First-principles data

Within r²SCAN+U, SrMn3(CO3)4 (R32) is found to have a magnetic moment of 0.00 μB/atom.

Within DFT-r2SCAN, TlCoCl₃(101̄0) surface (P6₃/mmc) (11.7 Å film) is found to have a magnetic moment of 0.60 μB/atom.

Within DFT-r2SCAN, Sc₆IrCo (I4/mmm) is found to have a magnetic moment of 0.07 μB/atom.

Within r²SCAN+rVV10, V₂SiSe₅ (R3̄m) (remark: the magnetic order is undecided) is found to have a magnetic moment of 0.50 μB/atom.

SrV₄O₈ (C2/m) was studied in DFT-r2SCAN, where its magnetic moment equals 0.46 μB/atom.

CaMo₂As₂ (P6̄m2) was studied in DFT-r2SCAN, where its magnetic moment equals 0.00 μB/atom.

Within DFT-r2SCAN, Sc₂CoNiAl (Imm2) is found to have a magnetic moment of 0.00 μB/atom.

Within DFT-r2SCAN, Y₁₆Mg₃Ni₄Al (R3m) is found to have a magnetic moment of 0.06 μB/atom.

Rb₄Hf₂(O₂)F₁₀ (C2/m) was studied in r²SCAN+rVV10, where its magnetic moment equals 0.00 μB/atom.

Within DFT-r2SCAN, Mg₃NiGa₃ (P6̄2m) is found to have a magnetic moment of 0.00 μB/atom.

YIn₂Te₄ (R3̄m) was studied in r²SCAN+rVV10, where its magnetic moment equals 0.00 μB/atom.

monoclinic EuI₂(001) surface (7.7 Å film) was studied in DFT-PBEsol, where its magnetic moment equals 2.33 μB/atom.

Within DFT-r2SCAN, KPuIrO₆ (C2/m) is found to have a magnetic moment of 0.09 μB/atom.

Hf₃Co₆Al₂In (Immm) was studied in vdW-DF, where its magnetic moment equals 0.25 μB/atom.

Within DFT (LDA), LaMnAs (P4/nmm) is found to have a magnetic moment of 0.35 μB/atom.

Within DFT-r2SCAN, HgB2S2 (P-3m1) is found to have a magnetic moment of 0.00 μB/atom.

Within DFT-r2SCAN, Li₂CuNpS₄ (P2/m) is found to have a magnetic moment of 0.00 μB/atom.

CaRuSiSe₅ (Pmmn) was studied in DFT-r2SCAN (remark: the magnetic order is undecided), where its magnetic moment equals 0.02 μB/atom.

Within DFT-HSE06, K₃NO₄ (Pnma) is found to have a magnetic moment of 0.00 μB/atom.

Within DFT-PBEsol, Sc₄AlN₄ (I4/mmm) is found to have a magnetic moment of 0.00 μB/atom.

MnHPO₃ (P2₁/c) was studied in r²SCAN+U, where its magnetic moment equals 0.00 μB/atom.

Ba₂CaRuSe₆ (I4/m) (+2.4% biaxial strain in the (001) plane) was studied in DFT-HSE06, where its magnetic moment equals 0.00 μB/atom.

YMgNi2Sn2 (P-3m1) was studied in DFT-PBEsol, where its magnetic moment equals 0.00 μB/atom.

CaV₃O(PO₄)₃ (P2₁) was studied in r²SCAN+U, where its magnetic moment equals 0.30 μB/atom.

FeIr₅ (Cmmm) was studied in optB88-vdW, where its magnetic moment equals 0.00 μB/atom.

Ba₄Au₃Sn₃₁ (R3m) was studied in DFT-r2SCAN, where its magnetic moment equals 0.00 μB/atom.

Within DFT-r2SCAN, ScMg2Zn (F-43m) is found to have a magnetic moment of 0.00 μB/atom.

Within DFT-r2SCAN, TaNiGe (Pnma) is found to have a magnetic moment of 0.00 μB/atom.

Within DFT-r2SCAN, La₄Co₂In₅ (P2/m) is found to have a magnetic moment of 0.13 μB/atom.

Within DFT-r2SCAN, SrFe2As2 (I4/mmm) is found to have a magnetic moment of 0.00 μB/atom.

Within r²SCAN+rVV10, LuP₃O₉ (Cc) is found to have a magnetic moment of 0.00 μB/atom.

LaNi2P2 (I4/mmm) was studied in DFT-PBEsol, where its magnetic moment equals 0.00 μB/atom.